Calculated properties

SrCa2LaPd [P4/mmm] was studied in r²SCAN, where its magnitude of CQ(Ca) equals 4.63 MHz, its frequency of the uppermost Ca NQR line equals 0.990 MHz, its Vzz at the La nucleus equals -6.83 ×10²¹ V/m², its EFG asymmetry (La) equals 0.00, its magnitude of CQ(La) equals 34.0 MHz and its frequency of the uppermost La NQR line equals 7.29 MHz.
Within r²SCAN, Hf2NiPdCu2Ga2 [P-4m2] is found to have a magnitude of CQ(Ni) of 0.926 MHz, a frequency of the uppermost Ni NQR line of 0.463 MHz, a Vzz at the Pd nucleus of -0.25 ×10²¹ V/m², an EFG asymmetry (Pd) of 0.00, a magnitude of CQ(Pd) of 3.97 MHz and a frequency of the uppermost Pd NQR line of 1.19 MHz.
Ba2Ag4Sb3As [P-4m2] was studied in r2SCAN+rVV10, where its magnitude of CQ(As) equals 157 MHz and its frequency of the uppermost As NQR line equals 78.7 MHz.
Within r2SCAN+rVV10, Cs2LiCaCl5 [Cmc21] is found to have a magnitude of CQ(Ca) of 1.90 MHz and a frequency of the uppermost Ca NQR line of 0.377 MHz.
Within r²SCAN, Ti8MoGa2 [Immm] is found to have a magnitude of CQ(Ga) of 8.71 MHz and a frequency of the uppermost Ga NQR line of 4.74 MHz.
Within r2SCAN+rVV10, Sr2CaSnH2 [Cmcm] is found to have a magnitude of CQ(Ca) of 1.78 MHz, a frequency of the uppermost Ca NQR line of 0.353 MHz, a Vzz at the Sn nucleus of -6.15 ×10²¹ V/m², an EFG asymmetry (Sn) of 0.60, a Vzz at the H nucleus of -0.056 ×10²¹ V/m² and an EFG asymmetry (H) of 0.39.
Sr2TmRuO6 [P21/c] was studied in r²SCAN, where its magnitude of CQ(Ru) equals 4.50 MHz and its frequency of the uppermost Ru NQR line equals 1.19 MHz.
Within r²SCAN, HfZr2Ir2CuAl3 [Amm2] is found to have a magnitude of CQ(Zr) of 33.9 MHz, a frequency of the uppermost Zr NQR line of 10.1 MHz, a Vzz at the Cu nucleus of 3.74 ×10²¹ V/m², an EFG asymmetry (Cu) of 0.05, a magnitude of CQ(Cu) of 19.9 MHz and a frequency of the uppermost Cu NQR line of 9.95 MHz.